First-principles data

Calculations on MnTiS3 (space group R-3) with r2SCAN meta-GGA yield a first-neighbor distance r(Ti–S) of 2.39 Å and a first-neighbor distance r(Mn–S) of 2.47 Å.
Calculations on monoclinic Ba8Sr2Au (space group C2/m) with r2SCAN meta-GGA yield a first-neighbor distance r(Ba–Au) of 3.25 Å, a shortest Ba–Ba distance of 4.36 Å, a shortest Sr–Sr distance of 4.41 Å and a first-neighbor distance r(Ba–Sr) of 4.44 Å.
Calculations on orthorhombic Rb2CaSe2 (space group Ibam) with r2SCAN+rVV10 yield a first-neighbor distance r(Ca–Se) of 2.82 Å and a first-neighbor distance r(Rb–Se) of 3.38 Å.
Calculations on rhombohedral K2MnSnI6 (space group R-3) with r2SCAN+U+rVV10 yield a first-neighbor distance r(Mn–I) of 2.91 Å, a first-neighbor distance r(Sn–I) of 3.15 Å and a first-neighbor distance r(K–I) of 3.46 Å.
With r2SCAN meta-GGA, we obtain for cubic ScHfCuGa (space group F-43m) a first-neighbor distance r(Hf–Cu) of 2.84 Å, a first-neighbor distance r(Sc–Cu) of 2.84 Å and a first-neighbor distance r(Sc–Ga) of 2.84 Å.
With r2SCAN meta-GGA, we obtain for orthorhombic SrMgSi (space group Pnma) a first-neighbor distance r(Mg–Si) of 2.79 Å and a first-neighbor distance r(Sr–Si) of 3.24 Å.
With r2SCAN+rVV10, we obtain for La3SiTe2 (space group Immm) a first-neighbor distance r(La–Si) of 3.05 Å and a first-neighbor distance r(La–Te) of 3.21 Å.
Calculations on monoclinic Na2Tl3GaI6 (space group C2/m) with r2SCAN+rVV10 yield a first-neighbor distance r(Na–I) of 3.21 Å, a first-neighbor distance r(Ga–I) of 3.26 Å and a first-neighbor distance r(Tl–I) of 3.45 Å.
With r2SCAN meta-GGA, we obtain for orthorhombic Mn3Rh (space group Immm) a shortest Mn–Mn distance of 2.64 Å and a first-neighbor distance r(Mn–Rh) of 2.68 Å.
With r2SCAN+rVV10, we obtain for triclinic C9H9CuIN3 (space group P-1) a first-neighbor distance r(C–H) of 1.08 Å, a first-neighbor distance r(C–N) of 1.33 Å, a shortest N–N distance of 1.36 Å, a first-neighbor distance r(Cu–N) of 2.03 Å and a first-neighbor distance r(Cu–I) of 2.58 Å.
With r2SCAN meta-GGA, we obtain for orthorhombic La2Ga3Al2 (space group Cmcm) a shortest Ga–Ga distance of 2.47 Å, a first-neighbor distance r(Ga–Al) of 2.51 Å and a first-neighbor distance r(La–Ga) of 3.20 Å.
Calculations on hexagonal Pt6AgAuB2 (space group P6/mmm) with r2SCAN meta-GGA yield a first-neighbor distance r(Pt–B) of 2.14 Å and a first-neighbor distance r(Ag–Au) of 2.76 Å.
With r2SCAN+rVV10, we obtain for rhombohedral Sb2TeBr (space group R-3m) a shortest Sb–Sb distance of 2.88 Å, a first-neighbor distance r(Sb–Te) of 2.96 Å and a first-neighbor distance r(Sb–Br) of 3.02 Å.
With r2SCAN meta-GGA, we obtain for tetragonal CsCu4S3 (space group P4/mmm) a first-neighbor distance r(Cu–S) of 2.30 Å and a first-neighbor distance r(Cs–S) of 3.58 Å.
Calculations on orthorhombic NaHg (space group Cmcm) with r2SCAN meta-GGA yield a shortest Hg–Hg distance of 3.01 Å and a first-neighbor distance r(Na–Hg) of 3.11 Å.
With r2SCAN meta-GGA, we obtain for orthorhombic Ca6Pd5In (space group Immm) a first-neighbor distance r(Ca–Pd) of 3.01 Å and a first-neighbor distance r(Ca–In) of 3.17 Å.
With r2SCAN+U, we obtain for rhombohedral BaSr7MnFe7O24 (space group R3m) a first-neighbor distance r(Fe–O) of 1.90 Å, a first-neighbor distance r(Mn–O) of 1.91 Å, a first-neighbor distance r(Sr–O) of 2.68 Å and a first-neighbor distance r(Ba–O) of 2.77 Å.
With r2SCAN meta-GGA, we obtain for Y8Te (space group P-62m) a first-neighbor distance r(Y–Te) of 3.15 Å and a shortest Y–Y distance of 3.45 Å.
With r2SCAN meta-GGA, we obtain for tetragonal CrMnNi2 (space group I4/mmm) a first-neighbor distance r(Cr–Ni) of 2.55 Å and a first-neighbor distance r(Mn–Ni) of 2.55 Å.
Calculations on rhombohedral AgCrSe2 (space group R-3m) with r2SCAN meta-GGA yield a first-neighbor distance r(Ag–Se) of 2.48 Å and a first-neighbor distance r(Cr–Se) of 2.53 Å.
With r2SCAN meta-GGA, we obtain for Y3RhIr2In2Ge (space group Amm2) a first-neighbor distance r(Rh–Ge) of 2.53 Å, a first-neighbor distance r(Ir–Ge) of 2.74 Å, a first-neighbor distance r(Rh–In) of 2.79 Å, a first-neighbor distance r(Y–Rh) of 2.88 Å and a first-neighbor distance r(Y–Ir) of 2.89 Å.
With r2SCAN meta-GGA, we obtain for La12AlGe5 (space group Immm) a shortest Ge–Ge distance of 2.49 Å, a first-neighbor distance r(La–Ge) of 3.08 Å and a first-neighbor distance r(La–Al) of 3.37 Å.
With r2SCAN+U, we obtain for triclinic ZnVO3 (space group P-1) a first-neighbor distance r(V–O) of 1.71 Å.
Calculations on trigonal Ca3Cr2H12 (space group P-3m1) with r2SCAN meta-GGA yield a first-neighbor distance r(Cr–H) of 1.70 Å and a first-neighbor distance r(Ca–H) of 2.36 Å.
With r2SCAN meta-GGA, we obtain for tetragonal Y4Rh2IrGa (space group P4/mmm) a first-neighbor distance r(Y–Ir) of 2.96 Å, a first-neighbor distance r(Y–Rh) of 2.96 Å and a first-neighbor distance r(Y–Ga) of 3.03 Å.
With r2SCAN meta-GGA, we obtain for orthorhombic Sc4Cu3Au (space group Pmmm) a first-neighbor distance r(Sc–Cu) of 2.77 Å and a first-neighbor distance r(Sc–Au) of 2.84 Å.
With r2SCAN meta-GGA, we obtain for monoclinic UNpZr2N4 (space group P2/m) a first-neighbor distance r(Zr–N) of 2.28 Å, a first-neighbor distance r(U–N) of 2.44 Å and a first-neighbor distance r(Np–N) of 2.46 Å.
Calculations on monoclinic Ba6BiSb2At3 (space group C2/m) with r2SCAN+rVV10 yield a first-neighbor distance r(Ba–Sb) of 3.43 Å, a first-neighbor distance r(Ba–Bi) of 3.46 Å and a first-neighbor distance r(Ba–At) of 3.77 Å.
With r2SCAN meta-GGA, we obtain for hexagonal Cu2U3Se7 (space group P6_3) a first-neighbor distance r(Cu–Se) of 2.32 Å and a first-neighbor distance r(U–Se) of 2.79 Å.
With r2SCAN meta-GGA, we obtain for trigonal BaSrCa2In2 (space group P-3m1) a first-neighbor distance r(Ca–In) of 3.28 Å, a first-neighbor distance r(Sr–Ca) of 3.71 Å and a first-neighbor distance r(Ba–In) of 3.92 Å.
Calculations on monoclinic C6H15N3O7 (space group C2/c) with r2SCAN+rVV10 yield a first-neighbor distance r(H–N) of 1.03 Å, a first-neighbor distance r(C–H) of 1.09 Å, a first-neighbor distance r(H–O) of 1.21 Å, a first-neighbor distance r(C–O) of 1.23 Å and a first-neighbor distance r(O–N) of 1.25 Å.
With r2SCAN meta-GGA, we obtain for monoclinic SrCaAg2F6 (space group P2_1/c) a first-neighbor distance r(Ca–F) of 2.23 Å, a first-neighbor distance r(Ag–F) of 2.37 Å and a first-neighbor distance r(Sr–F) of 2.38 Å.